DFT results

Compound & Symmetry & System & Theory & Result \\
\hline
Ca2AgZn2P3 & P63/mmc & - & r2SCAN & energy above the convex hull 39 meV/atom; energy of cohesion 3.34 eV per atom; DOS at E$_F$ 0.03 per eV per atom; Sommerfeld parameter γ from the bare DOS at E$_F$ 0.48 mJ/(mol K²); D$_{calc}$ 4.29 g/cc \\
Nb$_2$Co$_2$Ga & Immm & - & r2SCAN & energy above the convex hull 149 meV/atom; energy of cohesion 5.18 eV per atom; DOS at E$_F$ 0.87 per eV per atom; Sommerfeld parameter γ from the bare DOS at E$_F$ 10.20 mJ/(mol K²); D$_{calc}$ 8.76 g/cc \\
(100)-oriented CsCo$_2$P$_2$ surface & I4/mmm & 3.6 Å film & PBEsol+DMFT & γ 11.330 mJ/(mol K²) \\
MgPd2Ag & P4/mmm & - & r2SCAN & energy above the convex hull 4 meV/atom; energy of cohesion 3.63 eV per atom; DOS at E$_F$ 0.26 per eV per atom; Sommerfeld parameter γ from the bare DOS at E$_F$ 2.44 mJ/(mol K²); D$_{calc}$ 9.06 g/cc \\
Zr$_2$IrCo$_3$ & R$\bar{3}$m & - & PBEsol+DMFT & γ 24.540 mJ/(mol K²) \\
Ni9SbSn2 & P4/mmm & - & PBEsol+DMFT & γ 11.71 mJ/(mol K²) \\
YIn(AsO$_4$)$_2$ & I$\bar{4}$m2 & - & r2SCAN & constant-volume heat capacity (Cv, 50 K) 35 J/(mol K); constant-volume heat capacity (Cv, 100 K) 100 J/(mol K); constant-volume heat capacity (Cv, 200 K) 178 J/(mol K); constant-volume heat capacity (Cv, 298 K) 220 J/(mol K); constant-volume heat capacity (Cv, 600 K) 271 J/(mol K); constant-volume heat capacity (Cv, 1000 K) 288 J/(mol K) \\
Sc$_5$CoZn$_4$ & P4/mmm & - & r2SCAN & energy above the convex hull 3 meV/atom; energy of cohesion 3.47 eV per atom; DOS at E$_F$ 0.64 per eV per atom; Sommerfeld parameter γ from the bare DOS at E$_F$ 15.1 mJ/(mol K²); D$_{calc}$ 5.05 g/cc \\